DFT results

r²SCAN+U+rVV10 predicts that monoclinic KCoMn2Br8 [P2/m] has a calculated width of the forbidden gap in the insulating spin sub-band of 3.62 eV. DFT-r2SCAN predicts that orthorhombic BaNiPuS3 [Cmcm] has a calculated width of the forbidden gap in the insulating spin sub-band of 1.34 eV. r²SCAN+rVV10 gives rhombohedral Cs3PbU3Se8 [R-3m] a calculated width of the forbidden gap in the insulating spin sub-band of 2.24 eV. DFT-r2SCAN predicts that monoclinic Sr3BiO6 [P21/c] has a calculated width of the forbidden gap in the insulating spin sub-band of 3.04 eV. DFT-r2SCAN predicts that monoclinic Sr2CaPtO6 [P21/c] has a calculated width of the forbidden gap in the insulating spin sub-band of 3.48 eV.